Simulation summary

MoSi2-type Zr2Pd was studied in optB86b-vdW, where its cell volume equals 118.5 Å³, its number of formula units Z equals 2 and its volume per atom equals 19.74 Å³.
Within DFT (r2SCAN), Sc2CO [R-3m] is found to have a cell volume (hexagonal axes) of 143.6 Å³, a number of formula units Z of 3 and a volume per atom of 11.97 Å³.
Zr2FeNiSi2 [P-62m] was studied in DFT (r2SCAN), where its cell volume equals 274.1 Å³ and its number of atoms in the cell equals 18.
Within r²SCAN+rVV10, GeSi3 [R3m] is found to have a cell volume (hexagonal axes) of 247.7 Å³ and a number of formula units Z of 3.
α-quartz SiO2 was studied in hybrid DFT (HSE06), where its cell volume equals 118.0 Å³ and its number of formula units Z equals 3.
HfTa4NbC6 [P3m1] was studied in DFT (r2SCAN), where its cell volume (Z = 1) equals 136.0 Å³.
Within r²SCAN+U, HgGa2CrCl8 [P-4] is found to have a cell volume of 354.4 Å³ and a number of formula units Z of 1.
Within DFT (PBE), VPt2Ni [P21/m] is found to have a cell volume of 221.1 Å³ and a number of atoms in the cell of 16.
TiSiN2O [Cc] was studied in SevenNet-0+D3(BJ) (machine-learned potential), where its cell volume (Z = 4) equals 283.1 Å³.
NbRhCo2 [P4/mmm] was studied in DFT (PBEsol), where its cell volume (4 atoms) equals 49.98 Å³.
NaSb [P21/c] was studied in vdW-DF2, where its cell volume (Z = 8) equals 516.0 Å³ and its volume per atom equals 32.25 Å³.
Within PET-MAD-S 1.6 (machine-learned potential), KAlO2 [P41212] is found to have a cell volume of 233.5 Å³, a number of formula units Z of 4 and a volume per atom of 14.59 Å³.
Within HSEsol, cubic LaFeO3 is found to have a cell volume of 58.75 Å³ and a number of formula units Z of 1.
TiTaCN [R3m] was studied in MACE-MPA-0 (machine-learned potential), where its cell volume (hexagonal axes, 12 atoms) equals 124.8 Å³ and its volume per atom equals 10.40 Å³.
YGa2 [P6/mmm] was studied in SevenNet-0 (machine-learned potential), where its cell volume (Z = 1) equals 63.52 Å³ and its volume per atom equals 21.17 Å³.
NbMo3CN3 [P3m1] was studied in PET-OMat-S (machine-learned potential), where its cell volume (8 atoms) equals 83.81 Å³ and its volume per atom equals 10.48 Å³.